Simulation summary

We ran PET-OMat-S (machine-learned potential) on Ba<sub>2</sub>LaAsO<sub>6</sub> (space group #225) and found that its lowest optical phonon at the zone centre (negative if imaginary) is 64.08 cm⁻¹, its mean lattice thermal conductivity at 300 K is 3.393 W/(m K) and its mean lattice thermal conductivity at 300 K with a single isotope of each element is 3.400 W/(m K).
When arsenic incorporated on the phosphorus sublattice in IrPTe (space group #61) (at the defect's most favorable μ limit) is calculated with r²SCAN with HSE06 band edges, the formation energy with Fermi level at valence band top (charge 0) is 0.03 eV.
When FeCo<sub>14</sub>Ga (space group #65) is calculated with r2SCAN, the shear modulus is 101 GPa and the Young's modulus is 258 GPa.
We ran r²SCAN+U on Sr<sub>2</sub>CoRuO<sub>6</sub> (space group #12) and found that its computed least direct gap is 0.71 eV.
When Rb<sub>2</sub>LaCeO<sub>4</sub> (space group #10) is calculated with r²SCAN+U, the electrons per atom (filled shells, Rb 4p) is 5.9, the band centre from the valence band top (filled shells, Rb 4p) is -12.86 eV, the electrons per atom (filled shells, La 5d) is 1.2, the band centre from the valence band top (filled shells, La 5d) is -4.17 eV, the electrons per atom (filled shells, La 4f) is 0.2 and the band centre from the valence band top (filled shells, La 4f) is -3.35 eV.
We ran r2SCAN on Mg<sub>2</sub>FeIr<sub>5</sub>B<sub>2</sub> (space group #127) and found that its field gradient Vzz (B) is 0.31 ×10²¹ V/m², its quadrupole coupling size (B) is 0.307 MHz and its highest NQR line (B) is 0.153 MHz.
We ran r2SCAN on Sm<sub>2</sub>Pd<sub>2</sub>In (space group #127) and found that its states at the Fermi level per eV per atom of its element (Sm 5d) is 0.68, its states at the Fermi level per eV per atom of its element (Pd 4d) is 0.13, its states at the Fermi level per eV per atom of its element (In 5s) is 0.037 and its states at the Fermi level per eV per atom of its element (In 5p) is 0.63.
We ran r²SCAN+rVV10 on Ge4SbTe5 (space group Immm) and found that its volume is 27.0 Å³ per atom.
We ran PBEsol + spin-orbit coupling on HfZr3N (space group Pm-3m) and found that its plasma energy is 4.4 eV, its root mean square Fermi speed is 0.40 ×10⁶ m/s, its coupling weighted logarithmic mean phonon energy is 15 meV, its coupling weighted root mean square phonon energy is 21 meV, its lambda times mean square phonon energy is 210 meV² and its phonon energy below which half of lambda lies is 16 meV.
When Cd3PbTe4 (space group Pm-3m) is calculated with vdW-DF2, the volume is 34.5 Å³ per atom.
When Ta<sub>2</sub>Pt<sub>9</sub>Zn (space group #123) is calculated with r2SCAN, the states at the Fermi level is 0.091 per eV per atom.
We ran r²SCAN+rVV10 on AuInSe<sub>2</sub> (space group #84) and found that its field gradient Vzz (In) is -5.23 ×10²¹ V/m², its field gradient's asymmetry (In) is 0.00, its quadrupole coupling size (In) is 97.7 MHz, its highest NQR line (In) is 16.3 MHz, its field gradient Vzz (Se) is -4.20 ×10²¹ V/m² and its field gradient's asymmetry (Se) is 0.69.
When YCr(BO<sub>3</sub>)<sub>2</sub> (space group #148) (gap: HSE06, wavelength: 589, thickness: 500) is calculated with an independent-particle absorption spectrum (r²SCAN+U, shifted to HSE06's gap), the computed height of the onset of absorption above the band gap is 0.30 eV, the refractive index at 589 nm is 1.86 and the birefringence at 589 nm is 0.081.
We ran PBEsol+U on tetragonal BaTiO<sub>3</sub> (space group #99) (remark: doubtful: it includes the strain energy of another functional's geometry) and found that its energy relative to the Amm2 structure is -3.19 meV/atom.
We ran r²SCAN+rVV10 with HSE06 band edges on Sb on Al's site in GaAlSb2 (space group R3m) and found that its zero phonon line (electron capture at charge +2) is 0.59 eV, its relaxation energy (electron capture at charge +2) is 0.12 eV, its mean phonon energy (electron capture at charge +2) is 21 meV, its lower bound on the Huang Rhys factor (electron capture at charge +2) is 5.8, its classical barrier to nonradiative capture (electron capture at charge +2) is 0.46 eV and its emission peak if radiative (electron capture at charge +2) is 0.47 eV.
We ran r²SCAN+rVV10 with HSE06 band edges on silicon incorporated on the phosphorus sublattice in ordered Sr<sub>0.5</sub>Ca<sub>0.5</sub>P (space group #189) (crystallographic site 2e, x/a = 0, y/b = 0, z/c = 0.19) and found that its zero phonon line (hole capture at charge -1) is 0.61 eV, its relaxation energy (hole capture at charge -1) is 0.22 eV, its mean phonon energy (hole capture at charge -1) is 31 meV, its lower bound on the Huang Rhys factor (hole capture at charge -1) is 7.2, its classical barrier to nonradiative capture (hole capture at charge -1) is 0.17 eV and its emission peak if radiative (hole capture at charge -1) is 0.39 eV.
We ran r2SCAN on Ba<sub>2</sub>YInO<sub>5</sub> (space group #36) (for T = 600 K) and found that its median free path (heat carriers) is 5.4 nm, its median speed (heat carriers) is 2.1 km/s and its median lifetime (heat carriers) is 2.5 ps.
We ran LDA on neutral antisite tellurium on the lead sublattice (site 7 of 7) in Pb<sub>7</sub>S<sub>5</sub>SeTe (space group #44) (relative to the pure elements, supercell of 28 atoms) (remark: doubtful: it includes the strain energy of another functional's geometry) and found that its defect formation energy is 1.93 eV.
When Ba<sub>2</sub>NiTeO<sub>6</sub> (space group #225) is calculated with r²SCAN+U, the largest spin moment within a sphere is 1.73 μB.
When ordered AgI<sub>0.5</sub>Br<sub>0.25</sub>Cl<sub>0.25</sub> (space group #121) is calculated with r²SCAN+rVV10 shifted to the HSE06 gap, the refractive index at long wavelengths is 2.18, the electronic permittivity is 4.77, the refractive index at 589 nm is 2.30, the birefringence at long wavelengths is 0.166, the birefringence at 589 nm is 0.173 and the onset of direct absorption at 1 per μm is 2.55 eV.
When Cs<sub>3</sub>Bi(PO<sub>4</sub>)<sub>2</sub> (space group #164) is calculated with r2SCAN, the nearest neighbours (P–O) is 1.52 Å, the nearest neighbours (Bi–O) is 2.35 Å and the nearest neighbours (Cs–O) is 2.93 Å.
When Ba<sub>3</sub>Tb<sub>2</sub>P<sub>4</sub>S<sub>16</sub> (space group #60) is calculated with rev-vdW-DF2, the energy of formation is -1.25 eV per atom.
When Mn<sub>4</sub>PtNi (space group #65) is calculated with PBEsol (remark: doubtful), the longitudinal speed of sound in a polycrystal is 5.372 km/s, the transverse speed of sound in a polycrystal is 3.259 km/s and the elastic Debye temperature is 472.4 K.
When Ba2LuWO6 (space group R-3m) is calculated with r²SCAN+U, the computed least direct gap is 1.45 eV and the computed band gap with spin-orbit coupling is 0.90 eV.
When electrons in SiS2 (space group P21/c) is calculated with HSE06 + spin-orbit coupling, the highest power factor over relaxation time (with a coefficient of at least 100 microvolt per K, 300 K) is 4.0 ×10¹⁰ W/(m K² s).
When Ti<sub>2</sub>In<sub>2</sub>N (space group #166) is calculated with r2SCAN, the rms displacement along one axis at 0 K (Ti) is 0.040 Å, the rms displacement along one axis at 0 K (In) is 0.039 Å and the rms displacement along one axis at 0 K (N) is 0.052 Å.
We ran r2SCAN on ScPtGa<sub>4</sub> (space group #63) and found that its states at the Fermi level per eV per atom of its element (Sc 3d) is 0.53, its states at the Fermi level per eV per atom of its element (Pt 5d) is 0.14, its states at the Fermi level per eV per atom of its element (Ga 4s) is 0.039 and its states at the Fermi level per eV per atom of its element (Ga 4p) is 0.17.
We ran PBEsol on SrAlB<sub>2</sub>O<sub>6</sub> (space group #148) (in the SrInB<sub>2</sub>O<sub>6</sub> lattice) and found that its density of states within about 0.2 eV of the Fermi level is 0.573 states/eV per atom.
When the (331) facet of purple plague (AuAl<sub>2</sub>) (space group #225) is calculated with r2SCAN, the work function is 4.48 eV.
When CaAlPO (space group #26) is calculated with r2SCAN, the gap slope with pressure is 28.7 meV/GPa, the computed gap slope with log volume is -2.17 eV, the computed least direct gap slope with log volume is -0.38 eV and the hydrostatic bulk modulus is 75.9 GPa.
When Ac<sub>2</sub>ONI (space group #119) is calculated with r²SCAN+rVV10, the quadrupole coupling size (I) is 71.2 MHz and the highest NQR line (I) is 21.4 MHz.
We ran r²SCAN+rVV10 on Cs<sub>4</sub>PbCl<sub>6</sub> (space group #167) and found that its elastic constant (C11) is 24.7 GPa, its elastic constant (C12) is 10.7 GPa, its elastic constant (C13) is 11.4 GPa, its elastic constant (C33) is 32.7 GPa, its elastic constant (C44) is 10.9 GPa and its elastic constant (C14) is -0.3 GPa.